Calculated properties

PBEsol gives La2PSe [R-3m, rhombohedral] a lowest optical phonon at the zone centre (negative if imaginary) of 105.4 cm⁻¹, a resistivity from phonons at 300 K (in the basal plane) of 18.12 μΩ cm, a resistivity from phonons at 300 K (along c) of 20.27 μΩ cm, an electron-phonon coupling constant λ of 0.240 and an electrons' mean free path at 300 K of 10.51 nm. r2SCAN with HSE06 band edges gives In at the Cd position (In_Cd) in ordered Hg0.5Cd0.5O [R-3m, rhombohedral] a transition level above valence band (+1/0) of 1.85 eV and a transition level below conduction band (+1/0) of 0.06 eV. r2SCAN+rVV10 predicts that PrTbYb2S6 [P2_1/m, monoclinic] (300 K) has a lattice thermal conductivity within one 100 nm grain (a) of 1.9 W/(m K), a lattice thermal conductivity within one 100 nm grain (b) of 4.0 W/(m K) and a lattice thermal conductivity within one 100 nm grain (c) of 2.3 W/(m K). r2SCAN gives Cr5B6 [Cmmm] a mean Bader basin volume (Cr) of 8.6 Å³ and a mean Bader basin volume (B) of 7.7 Å³. r2SCAN gives Hf2CoSb [P2_1/m, monoclinic] an elastic constant (C44) of 95.8 GPa, an elastic constant (C55) of 65.2 GPa, an elastic constant (C66) of 82.8 GPa, an elastic constant (C15) of -25.0 GPa, an elastic constant (C25) of 0.7 GPa and an elastic constant (C35) of -10.6 GPa. HSE06 gives TiSi3O8 [P2, monoclinic] a volume of 14.4 Å³ per atom. r2SCAN+rVV10 gives amorphous Sb8As6Te86 (remark: a learned potential made the glass) a density of 5.74 g/cm³. r2SCAN gives Bi2O2Se [I4/mmm, tetragonal] a density of 9.43 g/cm³, an energy above competing phases of -49 meV/atom and a cohesive energy of 3.60 eV/atom. r2SCAN+rVV10 gives BiSbS3 [R3m, rhombohedral] a density of 5.61 g/cm³, an energy above competing phases of 60 meV/atom and a cohesive energy of 3.24 eV/atom. r2SCAN predicts that Ta5Nb2 [R-3m] has a density of states within about 0.2 eV of the Fermi level of 1.312 states/eV per atom. r2SCAN predicts that FeNi2Zn [Pmmm, orthorhombic] has an interband ε2 (3 eV) of 13 and an interband ε2 (5 eV) of 6.5. HSE06 predicts that high-temperature BaGeO3(0 1 1) (terminated by BaO over O, from the bulk band edges) has a surface ionization energy of 6.32 eV. r2SCAN gives RhGe [P2_1/c, monoclinic] a reflectance (450 nm) of 49 %, a reflectance (550 nm) of 49 %, a reflectance (633 nm) of 50 % and a reflectance (650 nm) of 51 %. PBEsol gives Lu3Sc3TaO12 [R3] a bulk modulus of 170 GPa. HSE06 gives AgCrF7 [Pnma, orthorhombic] a sizes of the largest moments within atomic spheres (Cr) of 0.83 μB and a sizes of the largest moments within atomic spheres (Ag) of 0.59 μB. r2SCAN+rVV10 predicts that Ba2Sb(1 1 0) [I4/mmm, tetragonal] (terminated by a half-occupied layer of Ba over BaSb) has an outer atoms move out from slab middle (Ba) of 0.07 Å. r2SCAN gives CaAuGa2 [Cmcm] a wavelength (dip in reflectance) of 690 nm and a reflectance (dip in reflectance) of 54 %. r2SCAN with spin–orbit coupling gives BaRh2(SeO3)4 [P2/c, monoclinic] a valence spin splitting of 0.00 meV, a valence spin splitting coefficient α of 0.00 eV Å, a conduction spin splitting of 0.00 meV and a conduction spin splitting coefficient α of 0.00 eV Å. PBEsol gives Ga3Al2P3Sb2 [Imm2, orthorhombic] ((001) plane strained biaxially by -2%) an energy relative to the unstrained cell of 6.689 meV/atom and a mean in-plane stress, positive in tension of -2.359 GPa. rVV10 predicts that ordered CdS0.5Te0.5 [R-3m, rhombohedral] (at p = 2 GPa) has a lowest optical phonon at the zone centre (negative if imaginary) of 57.08 cm⁻¹. r2SCAN gives Mn3CAs [Cmcm, orthorhombic] a net magnetic moment of 0.00 μB per atom. MACE-MPA-0 (machine-learned potential) gives Na2InSbBr6 [R3, rhombohedral] an elastic constant C44 of 6.36 GPa, a highest zone-centre vibration of the computed cell of 163.4 cm⁻¹, a Poisson's ratio (Hill average) of 0.355, a longitudinal speed of sound in a polycrystal of 2.477 km/s, a transverse speed of sound in a polycrystal of 1.175 km/s and an elastic Debye temperature of 120.0 K. r2SCAN+U gives MnP4O12 [P2_1, monoclinic] a net magnetic moment of 0.18 μB per atom. r2SCAN gives Sc3Ir4Zn [R-3m, rhombohedral] a computed band gap with spin-orbit coupling of 0.00 eV. r2SCAN+rVV10 and r2SCAN gives ordered CdTe0.5Se0.5 [I-42d, tetragonal] a largest longitudinal e of 0.17 C/m², a largest longitudinal d of 4.1 pC/N, a largest shear d of 7.3 pC/N, a size of hydrostatic d of 0.0 pC/N, a largest longitudinal g of 44.4 mV m/N and a largest thickness coupling k2 of 0.4 %. r2SCAN+rVV10 predicts that MgSnTe2 [P3m1, trigonal] has a hole mass (in the ab plane) of 0.66 m_e and a hole mass (along c) of 0.65 m_e. r2SCAN gives VMo [Cmmm] a plasma frequency of 7.38 eV, a rms Fermi velocity of 6.08 ×10⁵ m/s, a resistivity times mean free path of 5.99 ×10⁻¹⁶ Ω m², a lowest plasma frequency of 6.91 eV, a highest plasma frequency of 7.85 eV and a resistivity times mean free path along best axis of 5.41 ×10⁻¹⁶ Ω m². PBEsol+DMFT predicts that ZrTiV2N4 [R-3m, rhombohedral] has a largest lasting moment of a d shell in the paramagnet of 0.905 μB and a largest instantaneous moment of a d shell of 1.968 μB. r2SCAN+SOC predicts that Ga substituting for Ge in Y5Ge3 [P63/mcm] (1 in 12) has a density of states within about 0.4 eV of the Fermi level of 0.524 states/eV per atom. r2SCAN+rVV10 gives C26H38Cl2N2O4Ru2 [P-1, triclinic] a mean Bader basin volume (N) of 10.9 Å³, a mean Bader basin volume (H) of 6.6 Å³, a mean Bader basin volume (Ru) of 13.7 Å³, a mean Bader basin volume (C) of 8.9 Å³, a mean Bader basin volume (O) of 13.4 Å³ and a mean Bader basin volume (Cl) of 32.8 Å³. r2SCAN+U shifted to the HSE06 gap predicts that NaMnBrF2 [P2_1/m, monoclinic] has an onset of direct absorption at 1 per μm of 5.09 eV, a computed onset above band gap of 0.20 eV, an onset of direct absorption at 10 per μm of 5.93 eV, a direct absorption at 589 nm of 0.00 per μm and an efficiency of an ideal solar cell 0.5 μm thick by direct absorption of 0.0 %. HSE06 predicts that HoErY2N4 [P2/m, monoclinic] (remark: 4f levels left out) has a computed band gap of 1.01 eV.